When Cu2MoO4 [C2/c] (temperature: 900, bands: hse06, carriers: electrons, doping: 19) is calculated with AMSET without the carriers' screening of phonons (r²SCAN's bands fitted to HSE06's, with spin-orbit coupling), the Seebeck coefficient with 10¹⁹ electrons per cm³ at 900 K by AMSET is -622 μV/K, the peak power factor with electrons at 900 K by AMSET is 5.7 μW/(cm K²), the peak power factor with electrons at 900 K by AMSET along the best axis is 6.4 μW/(cm K²), the ratio of the best axis's peak power factor with electrons at 900 K by AMSET to the worst axis's at that doping is 1.4 and the peak figure of merit with electrons at 900 K for an assumed lattice is 0.46. When B-vanadium(V) oxide (temperature: 900, bands: hse06, carriers: electrons, doping: 19) is calculated with AMSET without the carriers' screening of phonons (r²SCAN's bands fitted to HSE06's, with spin-orbit coupling), the Seebeck coefficient with 10¹⁹ electrons per cm³ at 900 K by AMSET is -529 μV/K, the peak power factor with electrons at 900 K by AMSET is 8.3 μW/(cm K²), the peak power factor with electrons at 900 K by AMSET along the best axis is 17.3 μW/(cm K²), the ratio of the best axis's peak power factor with electrons at 900 K by AMSET to the worst axis's at that doping is 10.8 and the peak figure of merit with electrons at 900 K for an assumed lattice is 0.55. When rhombohedral indium(III) oxide (temperature: 900, bands: hse06, carriers: electrons, doping: 19) is calculated with AMSET without the carriers' screening of phonons (r²SCAN's bands fitted to HSE06's, with spin-orbit coupling), the Seebeck coefficient with 10¹⁹ electrons per cm³ at 900 K by AMSET is -229 μV/K, the peak power factor with electrons at 900 K by AMSET is 3.1 μW/(cm K²), the peak power factor with electrons at 900 K by AMSET along the best axis is 3.1 μW/(cm K²), the ratio of the best axis's peak power factor with electrons at 900 K by AMSET to the worst axis's at that doping is 1.0 and the peak figure of merit with electrons at 900 K for an assumed lattice is 0.22.